{"formula": "rock-salt HfN", "sg": "Fm-3m", "xc": "PBEsol", "conventional cell volume [Å³]": 90.52, "number of formula units Z": 4}